First-principles data

r2SCAN meta-GGA predicts that GaBa₂GeP [P2₁/m, no. 11] has a bulk modulus B_0 of 28 GPa.
DD-RSH-CAM gives a vanadium self-interstitial in VAlO₄ [C2/m, no. 12] (remark: further charges may be stable) a (1+/0) level relative to the valence band maximum of 4.17 eV and a (1+/0) level's depth below the conduction band minimum of 0.89 eV.
r2SCAN+DMFT at 600 K with a fixed double counting, paramagnetic predicts that Mn₂TaGeC₂ [P6₃/mmc, no. 194] (double counting: fixed, bands: r2scan, kelvin: 600) has a paramagnetic DMFT band gap of 0.0 eV, a largest persistent on-site moment along one axis in the paramagnetic DMFT solution of 1.15 Bohr magnetons and a highest DMFT-calculated instantaneous local moment along the quantization axis of 2.25 Bohr magnetons.
PBEsol+D3 gives Sr₂RbCsAs₂ [P4mm, no. 99] a mean atomic volume of 38.3 Å3/atom.
r2SCAN+rVV10 with HSE06 band edges predicts that cubic CuBr(100) on top of cubic BeTe(100), coincidence cell 2 has a valence band offset (CuBr relative to BeTe) of -0.141 eV and a conduction band offset (CuBr relative to BeTe) of -0.338 eV.
HSE06 hybrid DFT gives InZnCo₄Mn₂ [P4/mmm, no. 123] a computed band gap E_g of 0.00 eV.
r2SCAN meta-GGA gives a substitutional Zr impurity at the Nb site (Zr_Nb) in a-Nb₂₈.₅₇O₇₁.₄₃ (site-to-site average) (remark: the same calculation in HSE06 failed its lab check; a learned potential made the glass) a (0/1−) level relative to the valence band maximum of 0.47 eV and a (1−/2−) level relative to the valence band maximum of 3.15 eV.
DFT (PBEsol) gives Al₅InP₃Sb₃ [P3m1, no. 156] a mean atomic volume of 25.3 Å3/atom.
r2SCAN meta-GGA gives WOsC [P63mc] a formation enthalpy of 0.10 eV atom⁻¹.
r2SCAN meta-GGA predicts that IrPbKH₆ [P3m1, no. 156] has a hole effective mass (harmonic mean over directions) of 2.156 m₀.
r2SCAN meta-GGA gives VFe₂Se₃ [Cmcm, no. 63] a bulk modulus B_0 of 83 GPa.
SevenNet-0 (machine-learned potential) gives Al₄CuIr₃ [P4/mmm, no. 123] a lowest optical phonon frequency at Γ (imaginary shown as negative) of 43.82 cm⁻¹.
r2SCAN meta-GGA gives Al₂BaGe₂O₈ [P2₁/c, no. 14] an electron effective mass of 0.46 m₀.
r2SCAN meta-GGA predicts that Ni₅LaGe₃ [Cmcm, no. 63] has a C_abs/V of a small sphere in water (400–700 nm) of 20 μm²/μm³ and a C_abs/V of a small sphere in water (700–1350 nm) of 5.3 μm²/μm³.
HSE06+D3 gives BiP [Pnma, no. 62] a formation enthalpy of 0.10 eV atom⁻¹.
r2SCAN meta-GGA gives SiGe₄C [P3m1, no. 156] a calculated density of 4.885 g/cc, a mean nearest-neighbour distance of 2.208 Å, a unit-cell edge length a of 3.749 Å, a cell parameter along the c axis of 9.233 Å and a ⟨d_NN⟩ (Si site, 4-fold coordination) of 2.350 Å.
vdW-DF2 predicts that AgPdSc₂ [Fm3̄m, no. 225] has an electronic density of states near the Fermi level (within about 0.2 eV) of 0.920 states/eV per atom and a mean Fermi speed of 4.042 10⁵ m/s.
PET-OMat-S (machine-learned potential) predicts that CdZn₂MgTe₄ [Pm, no. 6] has a bulk modulus B_0 of 37 GPa.
r2SCAN with HSE06 band edges gives an O self-interstitial (Oᵢ) in TaLi₅O₅ [C2/m, no. 12] a FWHM at 300 K of the luminescence from electron capture by a centre of charge -1 of 0.83 eV.
r2SCAN and r2SCAN+rVV10 predicts that SnInCuSe₄ [I4̄, no. 82] has a static dielectric constant κ of 11.9.
PET-MAD-S 1.6 (machine-learned potential) predicts that Nb₅TaC₃ [R3, no. 146] has a lowest optical phonon frequency at Γ (imaginary shown as negative) of 131.9 cm⁻¹.
r2SCAN meta-GGA predicts that Hf₂ScAs₃ [C2/m, no. 12] has a DOS at the Fermi level (SOC included) of 0.33 per eV per atom.
HSE06 hybrid DFT gives Cu₄Au [I4/m, no. 87] an electronic density of states near the Fermi level (within about 0.2 eV) of 0.231 states/eV per atom.
BLYP predicts that H₄MnAs₃NS₆ [R3, no. 146] (+2.25% (0001) biaxial strain, out-of-plane dimension fixed) has a maximum atom-resolved spin moment of 4.475 Bohr magnetons.
DFT (PBEsol) predicts that a (101)-oriented V₂Ti surface [I4/mmm, no. 139] has an E_vac − E_F of 3.89 eV.
r2SCAN meta-GGA predicts that Ni₄GeP [Pnma, no. 62] has an interband imaginary permittivity ε″ at 0.5 eV of 31, an interband imaginary permittivity ε″ at 0.75 eV of 21, an interband imaginary permittivity ε″ at 1 eV of 26, an interband imaginary permittivity ε″ at 1.25 eV of 36, an interband imaginary permittivity ε″ at 1.5 eV of 35 and an interband imaginary permittivity ε″ at 2 eV of 21.
r2SCAN meta-GGA gives Y5NiS4 [C2/m] a free-carrier plasma frequency of 2.52 eV, a v_F,rms of 3.18 ×10⁵ m/s, a ρ_0 × λ of 28.2 ×10⁻¹⁶ Ω m², a lowest Drude plasma frequency of 1.77 eV, a maximum plasma energy ħω_p of 2.85 eV and a ρλ product along the best axis of 22.2 ×10⁻¹⁶ Ω m².
Boltzmann equation in PET-OMat, on a structure that the potential relaxed and DFT didn't gives KNa2NiO2 [I4/mmm] (temperature: 300) a mean phonon thermal conductivity κ_ph at 300 K from the Peierls-Boltzmann equation with a learned interatomic potential of 2.12 W/(m K), a largest principal value of the lattice thermal conductivity tensor at 300 K (machine learning interatomic potential, phonon BTE) of 2.40 W/(m K), a smallest principal value of the MLIP-based BTE lattice thermal conductivity tensor at 300 K of 1.56 W/(m K), a lattice thermal conductivity anisotropy ratio κ_max/κ_min at 300 K (BTE, machine-learned potential) of 1.54, a Tr(κ_L)/3 of the isotope-pure crystal at 300 K from the phonon Boltzmann equation with an ML interatomic potential of 2.13 W/(m K) and an avg. phonon linewidth/frequency (300 K, BTE, ML potential) of 7.70 %.
r2SCAN meta-GGA gives HfUN₂ [R3̄m, no. 166] a mean atomic volume of 13.1 Å3/atom.
r2SCAN and HSE06 gives AgMnSe₂O₈ [P1̄, no. 2] (remark: has imaginary modes) an ε_∞ of 3.56, a refr. index of 1.89, a Δn of 0.147, a reflectance R (hν < E_g) of 0.094, an electronic polarizability α_e of 16.9 Å³ per formula unit and a highest longitudinal-optic (LO) polar mode frequency of 952 cm⁻¹.
r2SCAN+SOC gives VAg₃Se₃S [R3m, no. 160] (remark: The undoped crystal's own electrons and holes change the coefficient by 10 μV/K or more up to 10¹⁸ per cm³ at 600 K and up to 10¹⁹ at 900 K, and the second set's often at heavier doping and lower temperature too. Those values hang on the gap, and on giving electrons and holes the same relaxation time. r2SCAN usually makes a gap too narrow. HSE06 gives these bands a gap of 1.53 eV) a thermoelectric power of the undoped crystal parallel to the a axis at 600 K of 536 μV K⁻¹, a thermoelectric power of the undoped crystal parallel to the a axis at 900 K of 397 μV K⁻¹, a c-axis Seebeck coefficient α_c (undoped, T = 600 K) of 541 μV K⁻¹ and a c-axis Seebeck coefficient α_c (undoped, T = 900 K) of 404 μV K⁻¹.
r2SCAN+rVV10 shifted to the HSE06 gap predicts that Pm₂NdLi₃Te₆ [C2/m, no. 12] (remark: 4f levels left out) has a computed absorption onset relative to the band gap of 1.23 eV, a direct absorption onset at α = 10 μm⁻¹ of 2.62 eV, a direct-transition absorption coefficient α(589 nm) of 0.00 per μm and a theoretical maximum power conversion efficiency of a 0.5 μm thick solar cell from direct absorption of 5.0 %.